Computed values

| crystal | space group | system | method | remark | result |
|---|---|---|---|---|---|
| NaCaSiO$_4$H | P2$_1$ | $\mathrm{Na_{Ca}}$ center | r2SCAN with HSE06 band edges | further charges may be stable | transition level ε(0/-) measured from the VBM 1.80 eV; transition level ε(0/-) measured down from the CBM 4.49 eV |
| Ti$_2$MnS$_6$ | C2/m | - | HSE06 hybrid DFT | - | calculated E$_g$^dir 0.89 eV |
| Ga$_3$O$_7$P | R3m | (01$\bar{1}$1) facet | r2SCAN meta-GGA | - | surface energy 1.5 J/m2 |
| anatase hafnium oxide | - | calculated at 600 K | r2SCAN meta-GGA | - | median group velocity v$_g$ of the heat carriers in the direction of maximum thermal conductivity 2.2 km s⁻¹; median τ$_{ph}$ (heat carriers, highest-κ direction) 4.6 ps |
| ZrK$_3$Se$_3$ | C2/m | - | r2SCAN+rVV10 shifted to the HSE06 gap | - | n(0) 2.15; high-frequency dielectric constant 4.60; RI at 589 nm 2.23; zero-frequency electronic birefringence Δn(0) 0.211; optical anisotropy Δn (589 nm) 0.310; absorption threshold for vertical transitions at α = 1 μm⁻¹ 1.38 eV |
| a-Al$_{0.7}$Sr$_{0.3}$O$_{1.35}$/4H-SiC gate stack | - | - | r2SCAN with hybrid band edges | a learned potential made the glass; this method failed a lab check: barrier for electrons | conduction band offset (Al$_{0.7}$Sr$_{0.3}$O$_{1.35}$ relative to 4H-SiC) 0.855 eV |
| Mg2RhP | Amm2 | - | r2SCAN meta-GGA | - | shear modulus G 27.1 GPa; Young modulus 73.4 GPa; Poisson's ratio σ 0.35; mass density 4.45 g/cc; bulk modulus (K) 81.7 GPa; universal elastic anisotropy (A$_U$) 2.1 |
| CuGaTe$_2$(110) covered by NiS(11$\bar{2}$0) | - | - | r2SCAN+rVV10 | - | minimum interfacial distance 2.32 Å; interface dipole potential 0.64 eV |